vdW-DF-cx predicts that titanium rhodium zinc germanide (TiRh4Zn2Ge) in I4mm, #107 (remark: doubtful: it includes the strain energy of another functional's geometry) has an E − E(P4/mmm order, 100% unlike pairs) of -5.680 meV/atom.